Calculated properties

| crystal | functional | calculated band gap E_g of MoSi₂N₄ [eV] | calculated band gap E_g of WTeS [eV] |
|---|---|---|---|
| WTeS/MoSi₂N₄ bilayer | HSE06 with r²SCAN's spin-orbit shift | 2.40 | 1.65 |